| Compound | Space group | Functional | Result |
|---|---|---|---|
| Cu₃Nb | Pm-3m | PBEsol | cell volume (4 atoms) 53.75 Å³; volume per atom 13.44 Å³ |
| TiTaSiC₃ | P3m1 | SCAN+rVV10 | unit cell volume (6 atoms) 74.37 Å³ |
| Li₂CO₃ | P6₃/mcm | r2SCAN | unit cell volume 96.04 Å³; number of formula units Z 2 |
| AlRu₄Hf₃ | R-3m | PBEsol | cell volume V (hexagonal axes) 377.4 Å³; number of formula units Z 3 |
| NiPdSi | Amm2 | r2SCAN | unit cell volume (Z = 6) 229.7 Å³; volume per atom 12.76 Å³ |
| Hg₂CuRbI₆ | P1 | r2SCAN+rVV10 | cell volume V 410.3 Å³; number of atoms in the cell 10; volume per atom 41.03 Å³ |
| Pb2SnZnS4 | Pm | PBEsol | conventional cell volume (8 atoms) 215.6 Å³ |
| Ge₂As₂Te₅ | P-3m1 | r2SCAN+rVV10 | conventional cell volume (9 atoms) 245.6 Å³ |
| NbMnRu2 | Fm-3m | r2SCAN | unit cell volume 236.6 Å³; number of formula units Z 4 |
| Be8Se7O | P3m1 | vdW-DF3-opt2 | volume of the conventional unit cell 249.9 Å³; number of atoms in the cell 16; volume per atom 15.62 Å³ |
| Pb₄SrS₅ | Immm | LDA | conventional cell volume 505.8 Å³; number of formula units Z 2; volume per atom 25.29 Å³ |
| Mn₁₁As₄Te₅ | Cmme | r2SCAN+rVV10 | unit cell volume 1922 Å³; number of formula units Z 4 |
| Li4Mg2ZnNb2S9 | C2/m | r2SCAN | volume of the conventional unit cell (Z = 2) 618.5 Å³ |
| IrO₃ | Pnma | r2SCAN+rVV10 | cell volume 169.9 Å³; number of atoms in the cell 16 |
| GaVO₃ | P6₃/mmc | MACE-MPA-0 (machine-learned potential) | unit cell volume (Z = 2) 107.3 Å³; volume per atom 10.73 Å³ |
| ZrHfInLiS₆ | C2 | r2SCAN+rVV10 | conventional cell volume (Z = 2) 431.8 Å³ |
| RuRh₂Sr₂ | Immm | PBEsol | conventional cell volume (Z = 2) 217.9 Å³ |
| BiNaS₂ | R-3m | r2SCAN+rVV10 | unit-cell volume (hexagonal axes) 281.8 Å³; number of atoms in the cell 12 |
| Ba₄PI₅ | Immm | PBEsol | unit-cell volume 880.2 Å³; number of atoms in the cell 20 |
| Al₂InScN₄ | P2/m | optB86b-vdW | conventional cell volume 81.61 Å³; number of atoms in the cell 8 |
| AgHgNO3 | Cm | HSE06+D3 | cell volume V (12 atoms) 185.9 Å³ |
| CoSc | Pm-3m | r2SCAN+rVV10 | unit cell volume (2 atoms) 30.59 Å³ |
| Cr₂ZnCuBa₂F₁₄ | C2/c | r2SCAN+U | cell volume V (Z = 4) 1039 Å³; volume per atom 12.99 Å³ |
| TiV3S2Se4Te2 | P3m1 | rev-vdW-DF2 | cell volume V 246.5 Å³; number of formula units Z 1; volume per atom 20.54 Å³ |